Computed values

According to r2SCAN meta-GGA, Al2GaZnYb (I4mm, tetragonal) has a states at the Fermi level of 0.35 per eV per atom.
At the r²SCAN+rVV10 level, BaCaNiZn (R3m) shows a states at the Fermi level of 0.60 per eV per atom.
According to r2SCAN meta-GGA, Ga4Rh2LaSr (Amm2, orthorhombic) has a states at the Fermi level of 0.46 per eV per atom.
At the r²SCAN+U+rVV10 level, Mn2Tl3RbCl9 (P-3m1, trigonal) shows a states at the Fermi level of 0.15 per eV per atom.
At the r2SCAN meta-GGA level, Al3Ba2 (C2/c, monoclinic) shows a states at the Fermi level of 0.46 per eV per atom.
At the r2SCAN meta-GGA level, AgPd4Ca (F-43m, cubic) shows a states at the Fermi level of 0.59 per eV per atom.
At the r2SCAN meta-GGA level, Nb4Ge2C (Pbam, orthorhombic) shows a states at the Fermi level of 0.44 per eV per atom.
At the r2SCAN meta-GGA level, Ga4Pt3IrCa2 (P-4m2, tetragonal) shows a states at the Fermi level of 0.35 per eV per atom.